Simulation summary

C13H17ClN4O3 [P-1] was studied in r²SCAN+rVV10, where its cell volume per atom equals 8.8 Å3/atom.
Within PBEsol, VAg3Te4 [P-43m] (remark: doubtful) is found to have an εs of 10.6.
Within r2SCAN, SnMg2Sc [P4/mmm] is found to have a wavelength of the dip in reflectivity of 630 nm and a reflectance at the dip minimum of 50 %.
Within r²SCAN and HSE06, Ru2Sr4O9 [P321] is found to have an εs of 13.6.
NbTiB2 [Amm2] was studied in r2SCAN, where its cell volume per atom equals 11.0 Å3/atom.
Ga4In2Te5Se [Cm] was studied in r2SCAN, where its computed band gap equals 1.21 eV.
Cs2MnFeC6N6 [Fm-3m] was studied in r2SCAN, where its total magnetic moment per atom equals 0.31 Bohr magnetons per atom.
Within r2SCAN, La3PtGa5O14 [P321] is found to have an E_hull of 0.0 meV atom⁻¹, a cohesive energy per atom of 5.59 eV/atom, a calculated density of 6.46 g/cm³ and a formation energy with SOC of -2.487 eV/atom.
Cu2Sr3F12 [Ia-3d] was studied in r2SCAN, where its cell volume per atom equals 15.1 Å3/atom.
99Ru Mössbauer spectroscopy of RuBaSb2 [Cmcm] was studied in r²SCAN+rVV10, where its Ru isomer shift δ (vs. Ru metal) equals -0.48 mm/s, its Mössbauer quadrupole coupling of ruthenium equals 0.08 mm/s, its main component Vzz of the EFG tensor at Ru equals 0.97 ×10²¹ V/m² and its η of the EFG at Ru equals 0.09.
Within r²SCAN+rVV10 with HSE06 band edges, N on Se's site in BiIn2Se4 [P4/nnc] (remark: further charges may be stable) is found to have a (+/-) defect level above the top of the valence band of 0.56 eV and a (+/-) defect level below the bottom of the conduction band of 1.73 eV.
Within optB86b-vdW, Ru3Al2Si [Cmmm] is found to have a mean density of states in a window of roughly ±0.2 eV centred on EF of 0.586 states/eV per atom.
Within r2SCAN, LaBa2F6 [Immm] (T/K = 300) is found to have a 100 × F_cubic/F_harmonic at classical thermal displacements of 24, a percentage contribution of four-phonon processes to the scattering of heat-carrying phonons of 8 and a 100 × κC/(κP + κC) of 9.
YBO2Se [Cmc2_1] was studied in r2SCAN, where its average Bader volume of Y equals 14.1 Å^3, its average Bader volume of B equals 1.6 Å^3, its average Bader volume of O equals 16.5 Å^3 and its average Bader volume of Se equals 39.4 Å^3.
Ta7InO19 [P-6c2] was studied in r2SCAN, where its mean In on-site force constant equals 116 N/m, its mean Ta on-site force constant equals 496 N/m and its mean O on-site force constant equals 247 N/m.
Within r2SCAN, In3AgY6 [P2_1/m] is found to have a Curie-Weiss temperature θCW of 180 K.
CuNa2SbS4 [I-42m] was studied in HSE06, where its lowest optical phonon frequency at Γ (imaginary shown as negative) equals 69.87 1/cm.
Within r²SCAN+U, Cs3GaO3 [C2/m] is found to have a formation energy of -1.76 eV/atom.
WCrO4 [P-42_1m] was studied in r²SCAN+U, where its bulk modulus B equals 240 GPa.
UON [Pnma] was studied in r2SCAN, where its computed Eg^dir equals 0.39 eV and its computed band gap including spin-orbit coupling equals 0.16 eV.
CsZnTlCl4 [I4mm] was studied in HSE06+BSE, where its ground-state direct-exciton binding energy equals 0.898 eV, its lowest bright exciton energy equals 4.146 eV and its 589 nm refractive index with excitonic contributions included equals 1.964.
Within r²SCAN+rVV10, the PdV4(110) surface [I4/m] is found to have a surface formation energy of 2.73 J/m2.
Within r2SCAN, Rh3Ni3Ti2 [Pmmm] is found to have a total magnetic moment per atom of 0.23 Bohr magnetons per atom.
Within r²SCAN+U, SrCuS2O6 [C2/c] is found to have a bulk modulus B of 54 GPa.
Within r²SCAN+U, TaURb2O6 [Fm-3m] is found to have a formation energy of -3.04 eV/atom.
Within r2SCAN, Ga9Pt4Y11 [Cmmm] is found to have an yttrium 4d density of states at the Fermi energy per eV per yttrium atom of 0.61, a platinum 5d density of states at the Fermi energy per eV per platinum atom of 0.14, a gallium 4s density of states at the Fermi energy per eV per gallium atom of 0.032 and a gallium 4p density of states at the Fermi energy per eV per gallium atom of 0.32.
C8H14CdCl2N6O2 [P-1] was studied in r²SCAN+rVV10 shifted to the HSE06 gap, where its long-wavelength refractive index equals 1.69, its high-frequency dielectric constant ε∞ equals 2.87, its n(589 nm) equals 1.72, its optical birefringence (λ → ∞) equals 0.149, its birefringence at 589 nm equals 0.161 and its Abbe number equals 39.
Within r2SCAN, Al3GaPt4Y2 [P-4m2] is found to have an imaginary part of the dielectric constant due to interband transitions at 0.5 eV of 78, an imaginary part of the dielectric constant due to interband transitions at 0.75 eV of 55, an imaginary part of the dielectric constant due to interband transitions at 1 eV of 43, an imaginary part of the dielectric constant due to interband transitions at 1.25 eV of 30, an imaginary part of the dielectric constant due to interband transitions at 1.5 eV of 23 and an imaginary part of the dielectric constant due to interband transitions at 2 eV of 14.
Within r2SCAN, the BaO(10-10) surface [P6_3/mmc] (7.8 Å thin film) is found to have a surface formation energy of 0.48 J/m2.
Within PBEsol+DMFT, Co2MoCrTi4 [P4/mmm] (1/1 superlattice) is found to have a computed band gap of 0.00 eV.
Within r2SCAN, GaAgNaF6 [P4_2nm] is found to have a main component Vzz of the EFG tensor at Na of -1.07 ×10²¹ V/m², a η of the EFG at Na of 0.39, an abs(CQ) for Na of 2.69 MHz, a highest NQR transition frequency for Na of 1.38 MHz, a main component Vzz of the EFG tensor at Ag of 28.8 ×10²¹ V/m² and a η of the EFG at Ag of 0.12.
Within B1WC, AuKI2 [C2/m] is found to have a cell volume per atom of 41.5 Å3/atom.